First-principles data

compound, symmetry, method, unit cell volume (8 atoms) [Å³], volume per atom [Å³]
HfZr2NbN4, P-6m2, r²SCAN, 92.50, 11.56